Computed values

According to DFT (r2SCAN), CuMnSbS4 [Imma] (remark: metallic, and in good metals electrons carry most of the heat) has a K/μ of 2.64, a longitudinal elastic wave velocity (v_l) of 5.08 km/s, a transverse speed of sound of 2.55 km/s, a Debye velocity of 2.86 km/s, a θ_Debye of 315 K and a minimum lattice thermal conductivity of 0.78 W/m·K.
At the DFT (r2SCAN) level, Sr2Ni2In3 [C2/m] (remark: metallic, and in good metals electrons carry most of the heat) shows a K/μ of 1.97, a longitudinal elastic wave velocity (v_l) of 3.82 km/s, a transverse speed of sound of 2.10 km/s, a Debye velocity of 2.34 km/s, a θ_Debye of 243 K and a minimum lattice thermal conductivity of 0.54 W/m·K.
At the DFT (r2SCAN) level, Mg4Pd3Au2 [C2/m] (remark: metallic, and in good metals electrons carry most of the heat) shows a K/μ of 3.05, a longitudinal elastic wave velocity (v_l) of 4.09 km/s, a transverse speed of sound of 1.95 km/s, a Debye velocity of 2.20 km/s, a θ_Debye of 258 K and a minimum lattice thermal conductivity of 0.69 W/m·K.
According to r2SCAN+rVV10, silver tetrachloroaluminate (AgAlCl4) [I-4] has a K/μ of 4.14, a longitudinal elastic wave velocity (v_l) of 2.47 km/s, a transverse speed of sound of 1.05 km/s, a Debye velocity of 1.19 km/s, a θ_Debye of 119 K and a minimum lattice thermal conductivity of 0.29 W/m·K.
According to DFT (r2SCAN), magnesium germanium phosphide (MgGeP2) [P-4m2] has a K/μ of 2.10, a longitudinal elastic wave velocity (v_l) of 6.24 km/s, a transverse speed of sound of 3.36 km/s, a Debye velocity of 3.76 km/s, a θ_Debye of 399 K and a minimum lattice thermal conductivity of 0.92 W/m·K.
At the r2SCAN+rVV10 level, BaCuMnTe3 [Cmcm] (remark: metallic, and in good metals electrons carry most of the heat) shows a K/μ of 2.93, a longitudinal elastic wave velocity (v_l) of 3.11 km/s, a transverse speed of sound of 1.51 km/s, a Debye velocity of 1.69 km/s, a θ_Debye of 166 K and a minimum lattice thermal conductivity of 0.37 W/m·K.
According to DFT (r2SCAN), MgZn2-type Li2Ca (remark: metallic, and in good metals electrons carry most of the heat) has a K/μ of 1.91, a longitudinal elastic wave velocity (v_l) of 5.04 km/s, a transverse speed of sound of 2.80 km/s, a Debye velocity of 3.12 km/s, a θ_Debye of 304 K and a minimum lattice thermal conductivity of 0.64 W/m·K.
At the DFT (r2SCAN) level, Ti2BC [Cmcm] (remark: metallic, and in good metals electrons carry most of the heat) shows a K/μ of 1.29, a longitudinal elastic wave velocity (v_l) of 9.90 km/s, a transverse speed of sound of 6.11 km/s, a Debye velocity of 6.74 km/s, a θ_Debye of 916 K and a minimum lattice thermal conductivity of 2.6 W/m·K.